Computed values

With vdW-DF-cx, we obtain for alpha-titanium aluminum carbide 312 a volume of the unit cell of 151.0 Å³ and a number of formula units Z of 2.
Calculations on AlN (F-43m) with DFT-LDA yield a volume of the unit cell (Z = 4) of 81.34 Å³.
Calculations on ordered LaMg0.25Zn0.75 (Im-3m, #229) with DFT (r2SCAN) yield a cell volume (16 atoms) of 440.0 Å³ and a volume per atom of 27.50 Å³.
With DFT (PBE), we obtain for 14H-SiC (P3m1) a conventional cell volume (28 atoms) of 295.3 Å³.
Calculations on NaCaO2H (Cmcm, #63) with r2SCAN+rVV10 yield a unit cell volume (20 atoms) of 231.0 Å³ and a volume per atom of 11.55 Å³.
With MACE-MPA-0 (machine-learned potential), we obtain for PbSnSb2O4Cl2 (Amm2, #38) a cell volume V (Z = 2) of 391.2 Å³.
With DFT (r2SCAN), we obtain for Au3Cu2 (C2/m, #12) a unit cell volume of 152.5 Å³, a number of atoms in the cell of 10 and a volume per atom of 15.25 Å³.
Calculations on SnAgEr (P6_3mc, #186) with DFT (PBE) yield a unit cell volume of 141.8 Å³ and a number of formula units Z of 2.
Calculations on In5Rh3Y2 (Cmc2_1, #36) with DFT (r2SCAN) yield a unit cell volume (40 atoms) of 838.8 Å³.
With optB88-vdW, we obtain for hcp terbium (P6_3/mmc, #194) a unit-cell volume (2 atoms) of 62.46 Å³.
Calculations on zinc oxide (I-43d, #220) with hybrid DFT (HSE06) yield a unit-cell volume (Z = 12) of 274.6 Å³ and a volume per atom of 11.44 Å³.
With DFT (r2SCAN), we obtain for AlLiRb2F6 (Fm-3m, #225) a unit cell volume (40 atoms) of 526.3 Å³.
Calculations on InAu2Ba (Cmcm, #63) with DFT (PBE) yield a conventional cell volume of 441.1 Å³, a number of formula units Z of 4 and a volume per atom of 27.57 Å³.
Calculations on Al4NbMg (F-43m, #216) with DFT (r2SCAN) yield a unit cell volume (Z = 4) of 398.5 Å³.
With optB88-vdW, we obtain for In3CoNi2 (Cmmm, #65) a cell volume of 209.7 Å³ and a number of atoms in the cell of 12.
Calculations on NaRuP2O7 (C2) with DFT (r2SCAN) yield a unit cell volume of 246.0 Å³ and a number of formula units Z of 2.
Calculations on CrTaSrB6 (Imm2, #44) with DFT (r2SCAN) yield a volume of the conventional unit cell (Z = 2) of 190.1 Å³.
With SevenNet-l3i5 (machine-learned potential), we obtain for EuGe2-type barium disilicide a unit cell volume (Z = 1) of 77.66 Å³.
Calculations on Co2BaAsPO8 (R3, #146) with revPBE yield a volume of the conventional unit cell (hexagonal axes) of 517.9 Å³ and a number of atoms in the cell of 39.
Calculations on GeBi2Te4 (R-3m, #166) with rVV10 yield a cell volume (hexagonal axes, 21 atoms) of 712.2 Å³.
With r2SCAN+rVV10, we obtain for Hf5O2S8 (C2/m) a unit cell volume (30 atoms) of 614.1 Å³ and a volume per atom of 20.47 Å³.
With DFT (PBE), we obtain for Co2FeB (Pnma, #62) a conventional cell volume of 152.3 Å³ and a number of formula units Z of 4.
Calculations on B2 titanium aluminide (Pm-3m, #221) with EAM (force field) yield a volume of the unit cell of 35.90 Å³, a number of formula units Z of 1 and a volume per atom of 17.95 Å³.
Calculations on VSc3O4Br4 (Fmm2, #42) with r2SCAN+D3(BJ)-ATM yield a cell volume V of 948.9 Å³ and a number of atoms in the cell of 48.
With r2SCAN+rVV10, we obtain for Cr5V3 (P4/mmm, #123) a volume of the conventional unit cell (8 atoms) of 94.77 Å³ and a volume per atom of 11.85 Å³.
Calculations on La2CCl (R-3m) with DFT (PBEsol) yield a unit cell volume (hexagonal axes, Z = 3) of 271.9 Å³.
With DFT (r2SCAN), we obtain for CdSnPAs (R3m) a conventional cell volume (hexagonal axes) of 325.9 Å³ and a number of atoms in the cell of 12.
With DFT (r2SCAN), we obtain for AlBeScC2 (P3m1, #156) a volume of the conventional unit cell (5 atoms) of 51.70 Å³.
Calculations on Ag8Pt (I4/mmm, #139) with DFT (r2SCAN) yield a cell volume V (18 atoms) of 305.5 Å³.
With DFT (r2SCAN), we obtain for Na5CsH4F2 (Cmmm, #65) a unit-cell volume of 417.5 Å³ and a number of formula units Z of 2.
With DFT (r2SCAN), we obtain for VCu2LiSe4 (P-42m, #111) a cell volume V of 190.6 Å³, a number of formula units Z of 1 and a volume per atom of 23.83 Å³.
With MACE-MPA-0+D3(BJ) (machine-learned potential), we obtain for Hg3AsSe4I (P6_3mc, #186) a conventional cell volume (18 atoms) of 526.8 Å³ and a volume per atom of 29.27 Å³.